With r2SCAN, we obtain for Cu2InAlTe2Se2 [P1] an electron effective mass of 0.10 mₑ.
With r2SCAN, we obtain for monoclinic Na2Pb3ZrS6 [C2/m] an electron effective mass of 1.10 mₑ.
With r²SCAN+D3(BJ), we obtain for monoclinic Y2H2Te3Se [Pm] an electron effective mass of 0.69 mₑ.
With r²SCAN+rVV10, we obtain for triclinic C30H40S2 [P-1] an electron effective mass of 2.00 mₑ.
With r2SCAN, we obtain for rhombohedral BiMg2HfO6 [R3] an electron effective mass of 0.73 mₑ.
Calculations on tetragonal Sc2MoO6 [I-42m] with TM yield an electron effective mass of 2.40 mₑ.
Calculations on trigonal BiTiSbO6 [P312] with r²SCAN+rVV10 yield an electron effective mass of 1.01 mₑ.
With r²SCAN+rVV10, we obtain for monoclinic Cs3Pm2AcTe6 [C2/m] an electron effective mass of 0.49 mₑ.
With rVV10, we obtain for triclinic C18H4Cl4As4S4 [P-1] (uniaxial [001] strain of +3%, laterally clamped) (remark: doubtful) an electron effective mass of 2.57 mₑ.
Calculations on orthorhombic Li2MgCl4 [Cmmm] with HSE06 yield an electron effective mass of 0.40 mₑ.
Calculations on Rb2BiNpS4 [P2/m] with r²SCAN+rVV10 yield an electron effective mass of 0.53 mₑ.
With r2SCAN, we obtain for monoclinic Na3OsO4 [P2/c] an electron effective mass of 15.00 mₑ.
Calculations on trigonal AcZrSbO6 [P-31c] with r2SCAN yield an electron effective mass of 0.64 mₑ.
With r2SCAN, we obtain for trigonal InSiO3 [P-31m] an electron effective mass of 0.38 mₑ.
Calculations on rhombohedral LiFeHf2O6 [R3] with vdW-DF-cx+U (remark: doubtful) yield an electron effective mass of 5.04 mₑ.
Calculations on monoclinic Ta2VSe2S4 [Cm] with r²SCAN+rVV10 yield an electron effective mass of 4.50 mₑ.
With r²SCAN+rVV10, we obtain for C28H32ClCuN8S4 [I-4] an electron effective mass of 10.00 mₑ.
With r2SCAN, we obtain for triclinic Cu2InRuO6 [P-1] an electron effective mass of 2.90 mₑ.
Calculations on tetragonal Ba3Y2O5Br2 [I4/mmm] with r2SCAN yield an electron effective mass of 0.64 mₑ.
With r²SCAN+rVV10, we obtain for AuInTe2 [Pbcn] an electron effective mass of 0.43 mₑ.
Calculations on triclinic NaFe2Mo3O12 [P-1] with r²SCAN+U yield an electron effective mass of 12.00 mₑ.
Calculations on CsBeCl3 [C2/m] with r2SCAN yield an electron effective mass of 0.42 mₑ.
Calculations on monoclinic Ba3CoMn2O9 [C2/m] with r²SCAN+U yield an electron effective mass of 12.00 mₑ.
With r2SCAN, we obtain for RaPuO4(OH)·H2O [P-1] an electron effective mass of 25.00 mₑ.
With TPSS, we obtain for orthorhombic MgHgZnTe3 [Imm2] (under +5.4% shear between [010] and [001]) an electron effective mass of 0.08 mₑ.
With r2SCAN, we obtain for rhombohedral KAtO3 [R3m] an electron effective mass of 0.36 mₑ.
With HSE06, we obtain for Na2AgRhCl6 [Fm-3m] an electron effective mass of 0.43 mₑ.
With HISS, we obtain for monoclinic Ag3Hg2In3Te4Se4 [P2] an electron effective mass of 0.09 mₑ.
Calculations on Ba2Ag5YSe5S [Cm] with r²SCAN+rVV10 yield an electron effective mass of 0.54 mₑ.
With HSE06, we obtain for tetragonal K2TeCl4I2 [I4/m] an electron effective mass of 0.69 mₑ.
With PBEsol, we obtain for langasite-type La3Ga5SnO14 an electron effective mass of 0.40 mₑ.
Calculations on MgZn3S2Te2 [Amm2] with PBEsol+D3(BJ) yield an electron effective mass of 0.15 mₑ.